DFT results

NaLi2SbBr6 (R3) by r2SCAN+rVV10 shifted to the HSE06 gap -> refractive index at long wavelengths 2.09, electronic permittivity 4.35, refractive index at 589 nm 2.20, birefringence at long wavelengths 0.028, birefringence at 589 nm 0.036, Abbe number 12
beta-ZrSi (Cmcm), +2% biaxial strain in the (010) plane by MACE-MPA-0 (machine-learned potential) -> lowest optical phonon at the zone centre (negative if imaginary) 118.7 cm⁻¹
AgSe$_{4}$ (P2$_{1}$/c) by r2SCAN+rVV10 -> unscreened plasma energy of free electrons 2.82 eV, least unscreened plasma energy over polarisations 1.84 eV, lowest plasmon 3.45 eV, width of clear window above plasmon 0.00 eV, plasmonic quality −ε1/ε2 at 633 nm 0.24, sunlight absorbed by an opaque piece 47 %
FeBaNaH$_{6}$ (F$\bar{4}$3m) by r2SCAN meta-GGA -> effective density of valence states at 300 K 2.8e+21 per cm³, distance to the next valence band of its spin 0.00 eV, distance to the valence top of the other spin 0.69 eV
InGa4PAs4 (R3m) by r2SCAN meta-GGA -> volume 23.4 Å³ per atom
AlZn$_{2}$CuS$_{4}$ (I$\bar{4}$2m), (101) surface, outermost layer a half-occupied layer of Cu, subsurface S, from the bulk band edges by HSE06 hybrid DFT -> surface electron affinity 3.25 eV
Ge$_{3}$Si$_{2}$O$_{25}$P$_{6}$ (P$\bar{3}$1c) by r2SCAN meta-GGA -> rms displacement along one axis at 298 K (Ge) 0.065 Å, rms displacement along one axis at 298 K (Si) 0.065 Å, rms displacement along one axis at 298 K (P) 0.066 Å, rms displacement along one axis at 298 K (O) 0.098 Å
AcO$_{2}$H$_{2}$Br (P2$_{1}$/m) by r2SCAN meta-GGA -> hole mass (at 8° from a) 1.7 m_e, hole mass (along b) 1.7 m_e, hole mass (at 8° from the normal to the ab plane) 2.7 m_e
ZnBa$_{2}$F$_{6}$ (I4/mmm), -2% isotropic strain within the (110) plane by AM05 -> calculated smallest direct gap 5.861 eV
Zn$_{2}$CuNi$_{3}$ (P4/mmm) by r2SCAN meta-GGA -> field gradient Vzz (Cu) 0.73 ×10²¹ V/m², field gradient's asymmetry (Cu) 0.00, quadrupole coupling size (Cu) 3.87 MHz, highest NQR line (Cu) 1.93 MHz, field gradient Vzz (Zn) -0.22 ×10²¹ V/m², field gradient's asymmetry (Zn) 0.00
cubic CaO(100) grown on orthorhombic BaTiO$_{3}$(010) by r2SCAN+rVV10 -> work of separation 0.67 J/m², shortest distance across 2.28 Å, interface dipole -0.54 eV
xenotime ErPO$_{4}$ by HSE06 hybrid DFT (remark: 4f levels left out) -> calculated least direct gap 8.09 eV
GaIrCoHf (F$\bar{4}$3m) by r2SCAN + spin-orbit coupling -> orbital moments (spins along a, Co) 0.040 μB
Ta$_{2}$ZnO$_{6}$ (Imm2), calculated at 300 K by r2SCAN meta-GGA -> median free path (heat carriers) 13 nm, median speed (heat carriers) 3.0 km/s, median lifetime (heat carriers) 3.9 ps
BiCe3Te2 (P-3m1) by r2SCAN+rVV10 -> net moment 0.17 μB per atom
CaZrTeO6 (P312) by r2SCAN meta-GGA -> electron density of states mass 0.59 m_e, effective density of conduction states at 300 K 1.1e+19 per cm³, distance to the next conduction band 2.44 eV, hole mass 7.6 m_e, hole density of states mass 21 m_e, effective density of valence states at 300 K 2.4e+21 per cm³
C$_{9}$H$_{10}$N$_{4}$O$_{3}$ (P$\bar{1}$) by r2SCAN+rVV10 -> volume 9.0 Å³ per atom
Co$_{4}$Ba$_{2}$O$_{7}$Cl (P$\bar{1}$) by HSE06 hybrid DFT -> sizes of the largest moments within atomic spheres (Co) 2.67 μB, sizes of the largest moments within atomic spheres (O) 0.13 μB
TaBaSe$_{3}$ (P6$_{3}$/mmc), electrons as charge carriers by r2SCAN + spin-orbit coupling (remark: The undoped crystal's own electrons and holes change the coefficient by 10 μV/K or more up to 10²¹ per cm³ at 300 K, up to 10²¹ at 600 K and up to 10²¹ at 900 K, and the second set's often at heavier doping and lower temperature too. Those values, of which some even have their sign reversed, hang on the overlap, and on giving electrons and holes the same relaxation time. r2SCAN can close a real gap) -> Seebeck coefficient at 900 K (doping 1e+18 per cm³) 3 μV/K, Seebeck coefficient at 900 K (doping 1e+19 per cm³) 3 μV/K, Seebeck coefficient at 900 K (doping 1e+20 per cm³) 4 μV/K, Seebeck coefficient at 900 K (doping 1e+21 per cm³) 8 μV/K
Cd3Zn3Se2Te4 (Pm) by GGA-PBEsol -> hole mass (harmonic mean over directions) 0.142 m_e
Ta$_{2}$Se/H-terminated diamond(100) by r2SCAN meta-GGA -> interface energy 0.41 J/m²
MnNb3(PO4)6 (P1) by r2SCAN+U -> bulk over shear modulus 3.30, longitudinal sound speed 5.24 km/s, transverse sound speed 2.43 km/s, mean sound speed 2.74 km/s, Debye temperature 338 K, minimum lattice thermal conductivity 0.97 W/(m K)
VInNa$_{2}$F$_{8}$ (Cmmm) by r2SCAN+U -> mean spins with what they induce (V) 2 μB
AuSrSb (P$\bar{6}$m2), -0.8% strain applied along the [11$\bar{2}$0] axis by r2SCAN meta-GGA -> lowest optical phonon at the zone centre (negative if imaginary) 35.38 cm⁻¹
MgCd2ZnO4 (Pmm2) by r2SCAN meta-GGA (remark: doubtful) -> hole mass (harmonic mean over directions) 0.515 m_e
Pd$_{2}$LaP$_{2}$ (P4/nmm) by r2SCAN meta-GGA -> states at the Fermi level 0.29 per eV per atom
Zr3CuN (Cmcm) by r2SCAN meta-GGA -> volume 16.6 Å³ per atom
AlBP$_{2}$ (Pmn2$_{1}$) by DFT-LDA -> volume 15.3 Å³ per atom
Ca$_{6}$Ge$_{2}$NS (P2$_{1}$/c) by r2SCAN+rVV10 -> plasma frequency 1.69 eV, rms Fermi velocity 2.34 ×10⁵ m/s, resistivity times mean free path 43.0 ×10⁻¹⁶ Ω m², lowest plasma frequency 1.16 eV, highest plasma frequency 1.91 eV, resistivity times mean free path along best axis 34.4 ×10⁻¹⁶ Ω m²
C$_{12}$H$_{8}$O$_{4}$ (P$\bar{1}$) by r2SCAN + spin-orbit coupling -> valence spin splitting 0.00 meV, valence spin splitting coefficient α 0.00 eV Å, conduction spin splitting 0.00 meV, conduction spin splitting coefficient α 0.00 eV Å
Hg$_{3}$MgTe$_{4}$ (P$\bar{4}$3m) by r2SCAN+rVV10 -> highest phonon frequency 258 cm-1, highest longitudinal phonon frequency at gamma 256 cm-1, mean phonon frequency 103 cm-1, Debye temperature of the mean phonon frequency 197 K, widest phonon gap 102 cm-1, zero point energy 19.1 meV/atom
crystalline CuMo/a-Al$_{2}$O$_{3}$ gate stack, with 4.5 interfacial O atoms per nm² by r2SCAN with HSE06 band edges (remark: a learned potential made the glass; doubtful) -> hole barrier 3.649 eV